CaBi2O4(20-1) surface (space group C2/m, monoclinic), BiO termination above O
functional: r²SCAN
Δz of surface Bi (positive away from the slab center): -0.16 angstrom
Δz of surface O (positive away from the slab center): -0.16 angstrom

Re8OsIr (space group Amm2, orthorhombic)
functional: r²SCAN
heat of formation: -0.10 eV/atom

BaCa2Bi2O7 (space group I4/mmm, tetragonal)
functional: r²SCAN
CIELAB lightness L*: 37
CIELAB a*: -2
CIELAB b*: -10
C* (CIELAB color): 10

Ni2RhZnN (space group P4/mmm, tetragonal)
functional: r²SCAN
Ni–N nearest-neighbor distance: 1.86 angstrom
Rh–N nearest-neighbor distance: 2.02 angstrom
Rh–Zn nearest-neighbor distance: 2.63 angstrom

Ti2Sn3S4Se6 (space group P3m1)
functional: PET-OMat-S+D3(BJ) (machine-learned potential)
average volume per atom: 22.7 Å³/atom

Mg2TaNi3Bi3 (space group Cc, monoclinic)
functional: r2SCAN shifted to the HSE06 gap+SOC
calculated absorption onset energy minus bandgap: 0.17 eV
direct absorption onset at α = 10 μm⁻¹: 0.78 eV
linear absorption coefficient (direct transitions, 589 nm): 45 per μm
limiting efficiency of a 0.5-micrometre-thick solar cell based on the direct absorption spectrum: 9.6 %

BaTlInAs2 (space group C2/m)
functional: r2SCAN+rVV10
distance to the convex hull: 35 meV atom⁻¹
cohesion energy: 3.34 eV/atom
ρ_calc: 6.66 g cm⁻³
formation energy per atom including spin-orbit coupling: -0.668 eV/atom

MgV2Ir3 (space group P4/mmm, tetragonal)
functional: r²SCAN
mean imaginary dielectric constant ε₂ due to interband transitions at wavelengths of 800 to 2500 nm: 42

EuPtGe (space group P213, cubic)
functional: r²SCAN
reflectance at a wavelength of 450 nm: 48 %
reflectance at a wavelength of 550 nm: 47 %
reflectance at a wavelength of 633 nm: 51 %
reflectance at a wavelength of 650 nm: 50 %

Ca3GeSi2O9 (space group P-1, triclinic)
functional: r²SCAN
Fröhlich α (electrons): 2.37
electron polaron binding energy Ep: 161 meV
conduction-band polaron mass: 0.82 mₑ
Frohlich coupling strength for holes: 8.29
average ħω_LO: 66 meV

Ti2AlSi2 (space group P4/mbm, tetragonal)
functional: r²SCAN
Ti atomic magnetic moment μ(Ti): 0.33 Bohr magnetons

BaSiO3 (space group R-3m), holes
functional: HSE06+SOC
maximum power factor per unit relaxation time (PF/τ) at 300 K: 5.1 ×10¹⁰ W/(m K² s)
maximum power factor per unit relaxation time (PF/τ) at 600 K: 12 ×10¹⁰ W/(m K² s)
maximum power factor per unit relaxation time (PF/τ) at 900 K: 17 ×10¹⁰ W/(m K² s)